Calculated properties

- cubic PtAl(100)/cubic GeTe(100): r2SCAN+rVV10 (remark: this method failed a lab check: work of separation) work of separation 1.27 J/m²
- cubic ZrN(100)/tetragonal Ga2AsP(100) [zincblende (110)]: r2SCAN+rVV10 (remark: this method failed a lab check: work of separation) work of separation 1.27 J/m²
- tetragonal FePd(001)/cubic PtAl(110): r2SCAN+rVV10 work of separation 3.95 J/m², shortest distance across 2.43 Å, contact potential -0.367 eV
- monoclinic CuAl(11-2)/tetragonal InBi(102): r2SCAN+rVV10 work of separation 1.38 J/m², shortest distance across 2.60 Å
- Pnnm Pd2B(110) on F-43m CuI(110): r2SCAN+rVV10 (remark: this method failed a lab check: work of separation) work of separation 1.13 J/m²